With vdW-DF-cx, we obtain for NaPN₂ (#227) a unit cell volume of 415.7 Å³ and a number of atoms in the cell of 32.
With PBEsol, we obtain for the nickel silicide NiSi (#225) a unit cell volume of 102.8 Å³, a number of atoms in the cell of 8 and a volume per atom of 12.85 Å³.
Calculations on In6S7 (P21/m) with vdW-DF-cx yield a unit cell volume (Z = 2) of 589.9 Å³ and a volume per atom of 22.69 Å³.
With optB86b-vdW, we obtain for SrCaCl2 (R-3m) a unit cell volume (hexagonal axes, 12 atoms) of 435.9 Å³ and a volume per atom of 36.33 Å³.
Calculations on GaAl₂Zn₂AuY₃ (#38) with PBEsol yield a unit cell volume (Z = 2) of 353.8 Å³.
With PBEsol, we obtain for the Mg-La-Ag compound MgLaAg₂ (#225) a unit cell volume (16 atoms) of 363.8 Å³ and a volume per atom of 22.74 Å³.
With PBE+D3(BJ), we obtain for NbNBr (#156) a unit cell volume of 52.22 Å³ and a number of atoms in the cell of 3.
Calculations on SiC (Cm) with LDA yield a unit cell volume of 122.3 Å³, a number of formula units Z of 6 and a volume per atom of 10.19 Å³.
With LDA, we obtain for YSc2AlO6 (R3) a unit cell volume (hexagonal axes, 30 atoms) of 332.0 Å³ and a volume per atom of 11.07 Å³.
Calculations on Cs2NaYCl6 (Fm-3m) with PBEsol yield a unit cell volume of 1200 Å³, a number of formula units Z of 4 and a volume per atom of 29.99 Å³.
Calculations on monoclinic Cu₂GeS₃ with r2SCAN+rVV10 yield a unit cell volume of 433.2 Å³ and a number of atoms in the cell of 24.
With PET-MAD-S 1.6 (machine-learned potential), we obtain for the tin arsenide Sn₃As₄ (#176) a unit cell volume of 462.2 Å³ and a number of formula units Z of 2.
Calculations on MgCs₆P₂Te (#166) with PBE yield a unit cell volume (hexagonal axes, 30 atoms) of 1533 Å³.
Calculations on Ru₂LaAsP (#107) with PBEsol yield a unit cell volume (10 atoms) of 176.5 Å³ and a volume per atom of 17.65 Å³.
With PBEsol, we obtain for TaSiC₂ (#25) a unit cell volume of 45.73 Å³ and a number of atoms in the cell of 4.
Calculations on EuGaSnH (P3m1) with r²SCAN yield a unit cell volume (Z = 1) of 83.76 Å³.
Calculations on the aluminum tantalum oxide AlTaO₄ (#13) with MS0 yield a unit cell volume of 120.8 Å³, a number of atoms in the cell of 12 and a volume per atom of 10.06 Å³.
With RPBE, we obtain for double perovskite MoZnBa₂O₆ a unit cell volume (Z = 4) of 565.7 Å³.
With GFN1-xTB (tight binding), we obtain for Si₂GeC (#115) a unit cell volume of 65.23 Å³ and a number of formula units Z of 1.
With r²SCAN, we obtain for Sn2GeSi (P21/m) a unit cell volume of 223.1 Å³ and a number of formula units Z of 2.
Calculations on the hafnium niobium oxide Hf₃NbO (#221) with r²SCAN yield a unit cell volume of 87.65 Å³ and a number of formula units Z of 1.
Calculations on simple cubic Bi with PBE yield a unit cell volume of 35.12 Å³ and a number of atoms in the cell of 1.
With r²SCAN, we obtain for the Sr-Ni-Ga compound Sr₂NiGa (#38) a unit cell volume (8 atoms) of 229.3 Å³ and a volume per atom of 28.66 Å³.
With PBE+D3(BJ), we obtain for B₄N₃As (#187) a unit cell volume of 91.34 Å³ and a number of formula units Z of 1.